Calculations on a cobalt monovacancy (V_Co) in skutterudite Co2Ge3S3 (space group No. 148) (18f position, fractional coordinates 0.0, 0.5, 0.76, synthesis conditions most favouring the defect) with r2SCAN with HSE06 band edges (remark: further charges may be stable) yield a formation energy with Fermi level at valence band top (charge +1) of 2.61 eV, a formation energy with Fermi level at valence band top (charge 0) of 2.34 eV and a formation energy with Fermi level at valence band top (charge -1) of 2.63 eV. Calculations on monoclinic Ca2PaIr2 (space group No. 15) with r2SCAN yield a calculated band gap of 0.0 eV. With HSE06, we obtain for NaSr3SbO6 (space group R-3c) an electronic permittivity of 3.26, a refractive index of 1.81, a birefringence of 0.031, a reflectance below the gap of 0.083 and an electronic polarisability of 16.4 Å³ per formula unit. Calculations on monoclinic AgAuBr2 (space group No. 12) with HSE06 yield a calculated least direct gap of 2.95 eV, a calculated band gap with spin-orbit coupling of 2.61 eV and a calculated least direct gap with spin-orbit coupling of 2.81 eV.